First-principles data

r2SCAN+rVV10 gives AuSb2As2 [C2/m, #12] a bare intraband plasma frequency ħω_p of 6.54 eV, a smallest principal value of unscreened ħω_p of 3.21 eV, a lowest plasmon energy of 16.86 eV, a plasmonic FOM (−Re ε/Im ε) at 633 nm of 0.58, a solar absorptance at zero transmittance of 24 % and a daylight transmission at 10 nm thickness of 13 %.

r2SCAN meta-GGA predicts that Ba2AgZn2Al [Ibam, #72] has a bare intraband plasma frequency ħω_p of 3.10 eV, a smallest principal value of unscreened ħω_p of 1.67 eV, a lowest plasmon energy of 9.43 eV, a plasmonic FOM (−Re ε/Im ε) at 633 nm of 0.32, a solar absorptance at zero transmittance of 39 % and a daylight transmission at 10 nm thickness of 31 %.

r2SCAN meta-GGA gives TiMnCoRh [F-43m] a bare intraband plasma frequency ħω_p of 3.17 eV, a lowest plasmon energy of 11.88 eV, a solar absorptance at zero transmittance of 45 %, a daylight transmission at 10 nm thickness of 11 % and a mean imaginary part of the interband dielectric function from 800 to 2500 nm of 21.

r2SCAN meta-GGA gives Pd5Pt6Cu [Immm, #71] a bare intraband plasma frequency ħω_p of 5.17 eV, a smallest principal value of unscreened ħω_p of 4.68 eV, a plasmonic FOM (−Re ε/Im ε) at 633 nm of 1.1, a solar absorptance at zero transmittance of 22 %, a daylight transmission at 10 nm thickness of 20 % and a spectral extent of optical hyperbolicity of 0.00 eV.

r2SCAN meta-GGA predicts that AgAu7Ga2 [I4/mmm, #139] has a bare intraband plasma frequency ħω_p of 7.51 eV, a smallest principal value of unscreened ħω_p of 7.42 eV, a plasmonic FOM (−Re ε/Im ε) at 633 nm of 3.7, a solar absorptance at zero transmittance of 16 %, a daylight transmission at 10 nm thickness of 44 % and a spectral extent of optical hyperbolicity of 0.00 eV.

r2SCAN meta-GGA gives Y3Pt4Al4 [Immm] a bare intraband plasma frequency ħω_p of 3.77 eV, a smallest principal value of unscreened ħω_p of 3.10 eV, a lowest plasmon energy of 14.82 eV, a plasmonic FOM (−Re ε/Im ε) at 633 nm of 0.35, a solar absorptance at zero transmittance of 39 % and a daylight transmission at 10 nm thickness of 32 %.

r2SCAN meta-GGA gives Ba2Ag5Ga5 [Amm2, #38] a bare intraband plasma frequency ħω_p of 3.03 eV, a smallest principal value of unscreened ħω_p of 2.77 eV, a lowest plasmon energy of 10.42 eV, a plasmonic FOM (−Re ε/Im ε) at 633 nm of 0.31, a solar absorptance at zero transmittance of 39 % and a daylight transmission at 10 nm thickness of 23 %.

r2SCAN meta-GGA predicts that HfNbGa6 [P4/mmm, #123] has a bare intraband plasma frequency ħω_p of 3.45 eV, a smallest principal value of unscreened ħω_p of 3.06 eV, a lowest plasmon energy of 15.71 eV, a solar absorptance at zero transmittance of 46 %, a daylight transmission at 10 nm thickness of 14 % and a spectral extent of optical hyperbolicity of 0.00 eV.

r2SCAN meta-GGA gives MgHfIrZn [F-43m, #216] a bare intraband plasma frequency ħω_p of 4.82 eV, a lowest plasmon energy of 14.06 eV, a solar absorptance at zero transmittance of 47 %, a daylight transmission at 10 nm thickness of 40 % and a mean imaginary part of the interband dielectric function from 800 to 2500 nm of 23.

r2SCAN meta-GGA predicts that ErPt3Al5 [Pnma, #62] has a bare intraband plasma frequency ħω_p of 3.99 eV, a smallest principal value of unscreened ħω_p of 2.77 eV, a lowest plasmon energy of 17.66 eV, a plasmonic FOM (−Re ε/Im ε) at 633 nm of 0.57, a solar absorptance at zero transmittance of 37 % and a daylight transmission at 10 nm thickness of 35 %.

r2SCAN meta-GGA gives NbCo [Cmcm, #63] a bare intraband plasma frequency ħω_p of 2.38 eV, a smallest principal value of unscreened ħω_p of 2.07 eV, a lowest plasmon energy of 17.82 eV, a solar absorptance at zero transmittance of 40 %, a daylight transmission at 10 nm thickness of 14 % and a spectral extent of optical hyperbolicity of 0.00 eV.

r2SCAN meta-GGA gives Sc4NbN5 [Immm, #71] a bare intraband plasma frequency ħω_p of 4.21 eV, a smallest principal value of unscreened ħω_p of 1.39 eV, a lowest plasmon energy of 13.89 eV, a plasmonic FOM (−Re ε/Im ε) at 633 nm of 0.54, a solar absorptance at zero transmittance of 52 % and a daylight transmission at 10 nm thickness of 71 %.

r2SCAN meta-GGA predicts that Ti3Rh4Zn [P4/mmm] has a bare intraband plasma frequency ħω_p of 4.01 eV, a smallest principal value of unscreened ħω_p of 2.47 eV, a lowest plasmon energy of 10.92 eV, a solar absorptance at zero transmittance of 46 %, a daylight transmission at 10 nm thickness of 23 % and a spectral extent of optical hyperbolicity of 0.00 eV.

r2SCAN meta-GGA predicts that LaNi2SnSb [P4/nmm] has a bare intraband plasma frequency ħω_p of 3.84 eV, a smallest principal value of unscreened ħω_p of 2.74 eV, a lowest plasmon energy of 14.41 eV, a plasmonic FOM (−Re ε/Im ε) at 633 nm of 0.04, a solar absorptance at zero transmittance of 46 % and a daylight transmission at 10 nm thickness of 33 %.

r2SCAN meta-GGA gives Ba2Sr2Pd [P4/mmm, #123] a bare intraband plasma frequency ħω_p of 2.57 eV, a lowest plasmon energy of 5.36 eV, a plasmonic FOM (−Re ε/Im ε) at 633 nm of 1.1, a solar absorptance at zero transmittance of 43 %, a daylight transmission at 10 nm thickness of 60 % and a spectral extent of optical hyperbolicity of 0.00 eV.

r2SCAN meta-GGA predicts that YTiCo [P4/nmm, #129] has a bare intraband plasma frequency ħω_p of 3.52 eV, a smallest principal value of unscreened ħω_p of 3.26 eV, a lowest plasmon energy of 14.15 eV, a plasmonic FOM (−Re ε/Im ε) at 633 nm of 0.01, a solar absorptance at zero transmittance of 46 % and a daylight transmission at 10 nm thickness of 29 %.

r2SCAN meta-GGA gives NbMo3 [P4/mmm, #123] a bare intraband plasma frequency ħω_p of 7.69 eV, a lowest plasmon energy of 11.16 eV, a plasmonic FOM (−Re ε/Im ε) at 633 nm of 0.09, a solar absorptance at zero transmittance of 33 %, a daylight transmission at 10 nm thickness of 14 % and a spectral extent of optical hyperbolicity of 0.00 eV.

r2SCAN meta-GGA gives Zr2ZnGa2 [C2/m, #12] a bare intraband plasma frequency ħω_p of 2.86 eV, a smallest principal value of unscreened ħω_p of 2.55 eV, a lowest plasmon energy of 15.67 eV, a solar absorptance at zero transmittance of 47 %, a daylight transmission at 10 nm thickness of 28 % and a spectral extent of optical hyperbolicity of 0.00 eV.

r2SCAN meta-GGA predicts that SrPd2AlSn [P4/nmm, #129] has a bare intraband plasma frequency ħω_p of 5.02 eV, a smallest principal value of unscreened ħω_p of 4.47 eV, a lowest plasmon energy of 12.18 eV, a plasmonic FOM (−Re ε/Im ε) at 633 nm of 1.2, a solar absorptance at zero transmittance of 31 % and a daylight transmission at 10 nm thickness of 46 %.

r2SCAN meta-GGA gives Ca2FeZnN [P4/mmm, #123] a bare intraband plasma frequency ħω_p of 3.13 eV, a smallest principal value of unscreened ħω_p of 2.48 eV, a lowest plasmon energy of 12.75 eV, a solar absorptance at zero transmittance of 51 %, a daylight transmission at 10 nm thickness of 38 % and a spectral extent of optical hyperbolicity of 0.00 eV.

r2SCAN meta-GGA gives Ti3CSb [Cmcm, #63] a bare intraband plasma frequency ħω_p of 2.95 eV, a smallest principal value of unscreened ħω_p of 2.31 eV, a lowest plasmon energy of 18.84 eV, a solar absorptance at zero transmittance of 48 %, a daylight transmission at 10 nm thickness of 31 % and a spectral extent of optical hyperbolicity of 0.00 eV.

r2SCAN meta-GGA predicts that Nb2VFe [P4/mmm, #123] has a bare intraband plasma frequency ħω_p of 5.17 eV, a lowest plasmon energy of 10.97 eV, a plasmonic FOM (−Re ε/Im ε) at 633 nm of 0.15, a solar absorptance at zero transmittance of 33 %, a daylight transmission at 10 nm thickness of 15 % and a spectral extent of optical hyperbolicity of 0.00 eV.

r2SCAN meta-GGA predicts that Ca2Au3Ge2 [C2/m, #12] has a bare intraband plasma frequency ħω_p of 3.55 eV, a smallest principal value of unscreened ħω_p of 2.76 eV, a lowest plasmon energy of 12.59 eV, a plasmonic FOM (−Re ε/Im ε) at 633 nm of 0.14, a solar absorptance at zero transmittance of 43 % and a daylight transmission at 10 nm thickness of 26 %.

r2SCAN meta-GGA predicts that ScMoCr4 [F-43m, #216] has a bare intraband plasma frequency ħω_p of 4.42 eV, a lowest plasmon energy of 10.46 eV, a plasmonic FOM (−Re ε/Im ε) at 633 nm of 0.02, a solar absorptance at zero transmittance of 36 %, a daylight transmission at 10 nm thickness of 9 % and a mean imaginary part of the interband dielectric function from 800 to 2500 nm of 35.